Simulation summary

Compound	Space group	System	Method	Remark	Result
Sc5Sn3	P63/mcm	neutral H interstitial, 32-atom cell	r²SCAN+SOC	-	average DOS within approximately ±0.4 eV of the Fermi level 0.643 states/eV per atom
AuBi2Pt7Sb2	I4/mmm	-	r²SCAN	-	CIELAB lightness L* 84; a* value 2; b* (CIELAB color) 7; colour coordinate C* (CIELAB) 7
melt-quenched amorphous Te0.62Ga0.17Sb0.15Se0.06	-	-	r²SCAN+rVV10	a learned potential made the glass; this method failed its lab check; its conductivities tend to be low	vibrational thermal conductivity at 600 K in the Allen–Feldman model 0.144 W/m-K
GeSi3	P-4m2	-	r²SCAN shifted to the HSE06 gap	-	refractive index in the long-wavelength limit 3.40; electronic contribution to the dielectric constant 11.6; RI at 589 nm 3.87; zero-frequency electronic birefringence Δn(0) 0.004; optical anisotropy Δn (589 nm) 0.008; E_onset (direct absorption, α = 1/μm) 2.79 eV